Simulation summary

At the GFN1-xTB (tight binding) level, rhombohedral Bi₂Te₃ shows a volume of the conventional unit cell (hexagonal axes) of 453.3 Å³ and a number of formula units Z of 3. At the r²SCAN+U+rVV10 level, orthorhombic VTlHBr₂ (Pmn2₁, no. 31) shows a cell volume (20 atoms) of 505.8 Å³. At the DFT (PBEsol) level, TiRuPdGa (I-4m2) shows a unit cell volume (Z = 2) of 112.8 Å³. According to r2SCAN meta-GGA, hexagonal Au₂Mn₃Ca (P6/mmm, no. 191) has a unit cell volume (Z = 1) of 117.4 Å³. At the r2SCAN meta-GGA level, cubic Al₁₃Cr₄Ge₄ (F4̄3m, no. 216) shows a cell volume of 1322 Å³ and a number of atoms in the cell of 84. According to PET-OMAD-S (machine-learned potential), orthorhombic Sn₂GeC₅ (Pmm2, no. 25) has a volume of the unit cell of 116.9 Å³ and a number of atoms in the cell of 8. At the r2SCAN meta-GGA level, tetragonal GaLa₂O₂ (I4/mmm, no. 139) shows a cell volume of 226.0 Å³ and a number of formula units Z of 2. According to DFT-LDA, orthorhombic Al₂In₆As₅PSb₂ (Imm2, no. 44) has a volume of the conventional unit cell of 882.8 Å³ and a number of formula units Z of 2. According to PET-OMAD-S (machine-learned potential), monoclinic Sn₄S₂SeTe (Cm, no. 8) has a volume of the unit cell (16 atoms) of 417.8 Å³. According to r²SCAN+rVV10, cubic K₂NaB₃F₁₂ (P2₁3, no. 198) has a conventional cell volume (Z = 4) of 1102 Å³. At the revTPSS level, FeCo2Ga2Ge (Cmmm) shows a cell volume V (Z = 2) of 166.0 Å³. According to r²SCAN+rVV10, TlGeAs (P-3m1) has a volume of the conventional unit cell (Z = 2) of 152.9 Å³.